silver lanthanum molybdate (LaAgMo2O8) in I-4, No. 82 was studied in r2SCAN, where its static relative permittivity equals 13.0.
Within r2SCAN, Y2AgAu3Al4 in P-4m2, No. 115 is found to have an Y-site V_zz of 3.64 ×10²¹ V/m², a (V_xx − V_yy)/V_zz at the Y site of 0.08, an Ag-site V_zz of -2.71 ×10²¹ V/m² and a (V_xx − V_yy)/V_zz at the Ag site of 0.00.
Within r2SCAN+U, Mn4SnH2Si4B2O18 in P-1 is found to have a H 1s electron count per atom (filled states) of 0.3, a mean energy of the filled hydrogen 1s states measured from the valence band edge of -7.91 eV, a Si 3p electron count per atom (filled states) of 0.9, a mean energy of the filled silicon 3p states measured from the valence band edge of -5.49 eV, a B 2p electron count per atom (filled states) of 1.0 and a mean energy of the filled boron 2p states measured from the valence band edge of -6.63 eV.
Within PBEsol, matlockite-type SrFI is found to have a lowest optical phonon frequency at Γ (imaginary shown as negative) of 57.27 1/cm, a mean electronic dielectric constant ε_∞ of 3.645, a long-wavelength refractive index n_∞ averaged over polarisation directions of 1.909 and an optical birefringence (extraordinary minus ordinary) of -0.097.
Within r2SCAN, lead incorporated on the aluminum sublattice (Pb_Al) in Cu4Al in P213, No. 198 (1 in 8) is found to have a DOS within ~0.4 eV of E_F of 0.235 states/eV per atom.
Within r2SCAN, KTlO2 in R-3m, No. 166 is found to have a mean Bader atomic volume of potassium of 17.9 Å3, a mean Bader atomic volume of thallium of 16.4 Å3 and a mean Bader atomic volume of oxygen of 14.3 Å3.
Within r2SCAN with spin–orbit coupling, n-type carriers in BiAsTeSe2 in R3m, No. 160 (remark: The undoped crystal's own electrons and holes change the coefficient by 10 μV/K or more up to 10¹⁹ per cm³ at 600 K and up to 10¹⁹ at 900 K, and the second set's often at heavier doping and lower temperature too. Those values hang on the gap, and on giving electrons and holes the same relaxation time. r2SCAN usually makes a gap too narrow. HSE06 gives these bands a gap of 0.24 eV) is found to have a (S²σ/τ)_max at room temperature subject to abs(S) ≥ 100 μV/K of 1.5 ×10¹⁰ W/(m K² s) and a (S²σ/τ)_max at T = 600 K subject to abs(S) ≥ 100 μV/K of 11 ×10¹⁰ W/(m K² s).
Within r2SCAN, TbPd2Si in Pnma is found to have a minimum palladium–silicon bond distance d_min of 2.48 Å and a minimum terbium–palladium bond distance d_min of 2.96 Å.
Sulfur incorporated on the phosphorus sublattice (S_P) in IrPTe in Pbca, No. 61 was studied in r2SCAN with HSE06 band edges, where its no-phonon line energy for hole trapping by the defect in charge state 0 equals 1.28 eV, its relaxation energy E_rel (hole capture, initial charge 0) equals 0.18 eV, its mean phonon energy of the q → q + 1 hole-capture transition with q = 0 equals 30 meV, its Huang–Rhys factor S (lower bound, hole capture, q = 0) equals 6.2, its crossing-point barrier for nonradiative multiphonon hole capture by the center in charge state 0 equals 1.61 eV and its photoluminescence peak energy for radiative recombination of a valence-band hole with the defect in charge state 0 equals 1.09 eV.
Within HSE06 with spin–orbit coupling, electrons in Zn4Te3Se in P-43m is found to have a Seebeck coefficient at 900 K and a carrier concentration of 1e+18 cm⁻³ of -466 μV K⁻¹, a Seebeck coefficient at 900 K and a carrier concentration of 1e+19 cm⁻³ of -276 μV K⁻¹ and a Seebeck coefficient at 900 K and a carrier concentration of 1e+20 cm⁻³ of -120 μV K⁻¹.
Within r2SCAN, NaInS2 in R-3m, No. 166 is found to have a splitting of the top two valence bands of 0.00 eV.
single-layer tungsten diselenide in contact with indium(101) was studied in r2SCAN+rVV10 with HSE06 band edges (remark: this method failed a lab check: a barrier's change between two contacts, against spectra), where its n-type Schottky barrier equals 0.485 eV and its p-type Schottky barrier equals 1.26 eV.
Within r2SCAN, Co4Al5Si in C2/m, No. 12 is found to have a V/N of 12.9 A^3/atom.
Sr2AuAl in R3m, No. 160 was studied in HSE06, where its computed band gap equals 0.00 eV.
Within PBEsol, ZrAg5 in P4/mmm, No. 123 is found to have a lowest optical phonon frequency at Γ (imaginary shown as negative) of 65.12 1/cm, a phonon contribution to the basal-plane electrical resistivity at room temperature of 12.84 μΩ·cm, a phonon resistivity ρ_ph parallel to c at room temperature of 22.75 μΩ·cm, a total EPC strength λ of 0.459 and a mean free path of electrons at room temperature of 10.63 nm.
Within r2SCAN with spin–orbit coupling, n-type carriers in Cu2TeSe3 in Cc, No. 9 (remark: The undoped crystal's own electrons and holes change the coefficient by 10 μV/K or more up to 10¹⁹ per cm³ at 600 K and up to 10²⁰ at 900 K, and the second set's often at heavier doping and lower temperature too. Those values hang on the gap, and on giving electrons and holes the same relaxation time. r2SCAN usually makes a gap too narrow. HSE06 gives these bands a gap of 0.97 eV) is found to have a maximum S²σ/τ at room temperature of 6.9 ×10¹⁰ W/(m K² s), a maximum S²σ/τ at 600 K of 18 ×10¹⁰ W/(m K² s) and a maximum S²σ/τ at 900 K of 26 ×10¹⁰ W/(m K² s).